First-principles data

When Se₀.₆₆Ge₀.₁₉Si₀.₁₅ glass is calculated with HSE06 hybrid DFT (remark: a learned potential made the glass), the computed gap without tail states is 2.316 eV.
We ran HSE06 hybrid DFT on Te₀.₈₁Ge₀.₁₂Sb₀.₀₇ glass (remark: a learned potential made the glass) and found that its computed gap without tail states is 1.200 eV.
We ran HSE06 hybrid DFT on amorphous Ge19Se69.7Te11.3 (remark: a learned potential made the glass) and found that its computed gap without tail states is 2.182 eV.